r2SCAN with HSE06 band edges predicts that Cu3Hf on amorphous ZrO2 (remark: a learned potential made the glass; doubtful) has a hole barrier of 4.045 eV.

GGA-PBEsol predicts that BaFeTeO₆ (P312, no. 149) (remark: doubtful: the gap is so narrow that the bands may be crossed or inverted) has a calculated band gap of 0.11 eV.

r2SCAN+rVV10 gives CdI2-type silicon disulfide (P3̄m1, no. 164) a nearest neighbours (Si–S) of 2.31 Å.

GGA-PBEsol predicts that a (101) surface slab of Nb₅Ga₃ (approximately 11 Å thick, with Ta on the outermost Nb sites) has a density of states within about 0.2 eV of the Fermi level of 0.896 states/eV per atom.

r2SCAN and HSE06 predicts that KFe2Se3 (Cmcm) has a static permittivity of 11.5.

GGA-PBEsol predicts that the (10-10) surface of Ni2Cu7 (P-31m) (3.7 Å film) has a work function of 4.50 eV.

r2SCAN+rVV10 gives SrGa₂I₄ (C2/m, no. 12) a calculated least direct gap of 2.63 eV and a calculated band gap with spin-orbit coupling of 2.55 eV.

r2SCAN+SOC gives Ag₄Cu(110) surface (Pmmm, no. 47) (d_slab = 6.8 Å) a calculated band gap of 0.00 eV.

r2SCAN with HSE06 band edges predicts that interstitial Sb in monoclinic NaSbS2 (C2/c) (remark: further charges may be stable) has a zero phonon line (electron capture at charge 0) of 0.88 eV, a relaxation energy (electron capture at charge 0) of 0.70 eV, a mean phonon energy (electron capture at charge 0) of 16 meV, a lower bound on the Huang Rhys factor (electron capture at charge 0) of 43.8 and a classical barrier to nonradiative capture (electron capture at charge 0) of 0.01 eV.

r2SCAN meta-GGA predicts that AlB2-type titanium diboride(101̄0) surface (terminated by a half layer of Ti, with B beneath) has a tensile surface stress averaged over directions of 1.4 N/m.

r2SCAN meta-GGA gives BaMg₂ZnGa (I4mm, no. 107) a mean Bader basin volume (Ba) of 29.3 Å³, a mean Bader basin volume (Mg) of 10.6 Å³, a mean Bader basin volume (Zn) of 37.1 Å³ and a mean Bader basin volume (Ga) of 41.7 Å³.

HSE06 hybrid DFT predicts that KUI₂Br₈ (P1̄, no. 2) has a calculated band gap of 2.01 eV.

GGA-PBEsol gives WRh (Pmma, no. 51) a calculated band gap of 0.00 eV. Measurements on WRh (phase not stated) find a band gap of 0 eV (a metal, no gap).

GGA-PBEsol gives HfZnGa (P-6m2) a net moment of 0.00 μB/atom.

HSE06 hybrid DFT predicts that Rb₂CaMnBr₆ (R3̄, no. 148) has a sizes of the largest moments within atomic spheres (Mn) of 4.56 μB.

HSE06 hybrid DFT predicts that Zr23Sn8RuO64 (P-42m) has a calculated band gap with spin-orbit coupling of 3.43 eV.

r2SCAN+rVV10 predicts that HfZrPtSe₆ (Cm, no. 8) has a lattice constant a of 14.15 Å, a lattice constant b of 3.745 Å, a lattice constant c of 8.572 Å, a density of 7.175 g/cm³, a mean distance to the nearest neighbour of 2.579 Å and a β of the conventional cell of 107.0 °.

r2SCAN+rVV10 gives K3Sm2DyS6 (C2/m) a volume of 26.2 Å³/atom.

GGA-PBEsol gives FrLuO₂ (P6₃/mmc, no. 194) (remark: without LO-TO splitting) a top optical phonon of 464 cm-1.

GW (G0W0@PBE) predicts that Cs₂Se₂O₅ (P1, no. 1) has a calculated widest gap near the Fermi level of 6.383 eV and a calculated gap between filled and empty levels of 6.383 eV.

r2SCAN+rVV10 gives BaGdCl5 (C2/c) an energy of formation of -2.85 eV/atom.

HSE06, of the electrons alone, at long wavelengths predicts that rutile-type zirconia has a birefringence of 0.124 and a refractive index of 2.082. When ZrO2 (phase not stated) is measured, the size of the birefringence is 0.07 and the refractive index is 2.17.

r2SCAN+U predicts that ZrTaVO₆ (P4₂nm, no. 102) has a net moment of 0.00 μB/atom.

HSE06 hybrid DFT predicts that KLiSmTaO₅ (P4/nmm, no. 129) (remark: 4f levels left out) has a calculated band gap of 4.84 eV.